{"formula": "tetragonal SnCr3N", "sg": "P-4m2", "xc": "r2SCAN", "remark": "the magnetic order is undecided", "total spin moment per formula unit [μB]": 0.00}
{"formula": "MgTi6In", "sg": "Fm-3m", "xc": "PBEsol", "total spin moment per formula unit [μB]": 0.00}
{"formula": "hexagonal ZnCsH3", "sg": "P63/mmc", "xc": "r2SCAN", "total spin moment per formula unit [μB]": 0.00}
{"formula": "triclinic GaVF6", "sg": "P-1", "xc": "r2SCAN", "remark": "another spin order may be lower", "total spin moment per formula unit [μB]": 2.0}